Computed values

r2SCAN+rVV10 run on mercury(II) cyanamide in P2_1/c (remark: without LO-TO splitting) finished: highest Γ-point phonon frequency = 2101 1/cm
DFT-r2SCAN run on B6Co21Sn2 in Fm-3m finished: calculated energy gap = 0.0 eV